First-principles data

* Ni9In2Sb in P-3m1, #164: HSEsol (remark: doubtful) E_mix (ref. Ni3In and Ni3Sb, both Pm-3m) -35.03 meV per atom